| Crystal | Space group | System | Method | Remark | Result |
|---|---|---|---|---|---|
| Hf3O3N2 | Cm | Al on Hf's site, site 2a at 0 0 0 | r2SCAN with HSE06 band edges | further charges may be stable | zero phonon line (electron capture at charge 0) 3.95 eV; relaxation energy (electron capture at charge 0) 0.92 eV; mean phonon energy (electron capture at charge 0) 56 meV; lower bound on the Huang Rhys factor (electron capture at charge 0) 16.5; classical barrier to nonradiative capture (electron capture at charge 0) 2.48 eV; emission peak if radiative (electron capture at charge 0) 3.02 eV |
| Sr2NbN3 | C2/c | Ti on Nb's site | r2SCAN with HSE06 band edges | - | zero phonon line (electron capture at charge 0) 2.59 eV; relaxation energy (electron capture at charge 0) 0.46 eV; mean phonon energy (electron capture at charge 0) 54 meV; lower bound on the Huang Rhys factor (electron capture at charge 0) 8.7; classical barrier to nonradiative capture (electron capture at charge 0) 2.43 eV; emission peak if radiative (electron capture at charge 0) 2.13 eV |
| Ca2VO4Cl | #57 | Va_Cl | r2SCAN with HSE06 band edges | further charges may be stable | zero phonon line (hole capture at charge 0) 3.45 eV; relaxation energy (hole capture at charge 0) 1.10 eV; mean phonon energy (hole capture at charge 0) 70 meV; lower bound on the Huang Rhys factor (hole capture at charge 0) 15.8; classical barrier to nonradiative capture (hole capture at charge 0) 1.27 eV; emission peak if radiative (hole capture at charge 0) 2.36 eV |
| ZrO2 | P42/nmc | interstitial Ar | r2SCAN with HSE06 band edges | further charges may be stable | zero phonon line (hole capture at charge -1) 5.15 eV; relaxation energy (hole capture at charge -1) 0.44 eV; mean phonon energy (hole capture at charge -1) 80 meV; lower bound on the Huang Rhys factor (hole capture at charge -1) 5.5; classical barrier to nonradiative capture (hole capture at charge -1) 12.69 eV; emission peak if radiative (hole capture at charge -1) 4.72 eV |
| stannite-type CuZn2GaSe4 | - | Fe_Zn | r2SCAN with HSE06 band edges | further charges may be stable | zero phonon line (electron capture at charge +1) 1.29 eV; relaxation energy (electron capture at charge +1) 0.12 eV; emission peak if radiative (electron capture at charge +1) 1.17 eV; emission width at 300 K (electron capture at charge +1) 0.18 eV |
| Ag3NbS4 | P-43m | P on S's site | r2SCAN+rVV10 with HSE06 band edges | - | zero phonon line (electron capture at charge 0) 1.54 eV; relaxation energy (electron capture at charge 0) 0.07 eV; emission peak if radiative (electron capture at charge 0) 1.48 eV; emission width at 300 K (electron capture at charge 0) 0.14 eV |
| 1T-stannic selenide | - | Vac_Se | r2SCAN+rVV10 with HSE06 band edges | further charges may be stable | zero phonon line (hole capture at charge +1) 0.81 eV; relaxation energy (hole capture at charge +1) 0.29 eV; mean phonon energy (hole capture at charge +1) 16 meV; lower bound on the Huang Rhys factor (hole capture at charge +1) 17.6; classical barrier to nonradiative capture (hole capture at charge +1) 0.24 eV; emission peak if radiative (hole capture at charge +1) 0.53 eV |
| InAlP2 | P-4m2 | Ce on In's site | r2SCAN with HSE06 band edges | - | zero phonon line (electron capture at charge +1) 1.88 eV; relaxation energy (electron capture at charge +1) 0.14 eV; mean phonon energy (electron capture at charge +1) 39 meV; lower bound on the Huang Rhys factor (electron capture at charge +1) 3.6; classical barrier to nonradiative capture (electron capture at charge +1) 5.21 eV; emission peak if radiative (electron capture at charge +1) 1.73 eV |
| zircon-type yttrium(III) phosphate | - | Vac_O | r2SCAN with HSE06 band edges | further charges may be stable | zero phonon line (electron capture at charge +2) 4.83 eV; relaxation energy (electron capture at charge +2) 3.04 eV; mean phonon energy (electron capture at charge +2) 27 meV; lower bound on the Huang Rhys factor (electron capture at charge +2) 111.7; classical barrier to nonradiative capture (electron capture at charge +2) 0.26 eV; emission peak if radiative (electron capture at charge +2) 1.79 eV |
| zinc-blende InP | F-43m | P on In's site | DD-RSH-CAM | - | zero phonon line (hole capture at charge +1) 0.97 eV; relaxation energy (hole capture at charge +1) 0.32 eV; mean phonon energy (hole capture at charge +1) 32 meV; lower bound on the Huang Rhys factor (hole capture at charge +1) 10.0; classical barrier to nonradiative capture (hole capture at charge +1) 0.34 eV; emission peak if radiative (hole capture at charge +1) 0.66 eV |
| caesium hexafluorohafnate (Cs2HfF6) | #164 | Vac_F | r2SCAN with HSE06 band edges | - | zero phonon line (hole capture at charge 0) 7.21 eV; relaxation energy (hole capture at charge 0) 1.49 eV; mean phonon energy (hole capture at charge 0) 37 meV; lower bound on the Huang Rhys factor (hole capture at charge 0) 40.4; classical barrier to nonradiative capture (hole capture at charge 0) 5.51 eV; emission peak if radiative (hole capture at charge 0) 5.73 eV |
| C16H12K2O6 | #14 | F_O, site 4e at 0.08 0.66 0.32 | r2SCAN+rVV10 with HSE06 band edges | - | zero phonon line (hole capture at charge 0) 2.68 eV; relaxation energy (hole capture at charge 0) 0.55 eV; mean phonon energy (hole capture at charge 0) 121 meV; classical barrier to nonradiative capture (hole capture at charge 0) 2.09 eV; emission peak if radiative (hole capture at charge 0) 2.14 eV; emission width at 300 K (hole capture at charge 0) 0.61 eV |